We ran AM05 on La5Si3 (I4/mcm) and found that its cell volume V (32 atoms) is 851.5 Å³.
When Ca2Rh3P (R-3m) is calculated with BLYP, the unit cell volume (hexagonal axes) is 325.6 Å³ and the number of atoms in the cell is 18.
We ran r2SCAN on AuGeNbO5 (Cm) and found that its unit cell volume (32 atoms) is 437.4 Å³ and its volume per atom is 13.67 Å³.
We ran CAM-B3LYP on SrGaAlS4 (P4/nbm) and found that its volume of the unit cell is 341.7 Å³, its number of formula units Z is 2 and its volume per atom is 24.41 Å³.